With r2SCAN, we obtain for Mg2VPd9 (space group P4/mmm) a slope of ln(magnetic moment) vs. ln(volume) of 1.90 and a bulk modulus of 155 GPa. With r2SCAN, we obtain for Ni9CuSn2 (space group P4/mmm) a slope of ln(magnetic moment) vs. ln(volume) of 1.52 and a bulk modulus of 190 GPa.